First-principles data

DFT (r2SCAN) predicts that MnPtBi2O8 (space group Cmmm) (remark: other calculations of this phase find no net moment) has a net moment m per formula unit of 3.22 μB.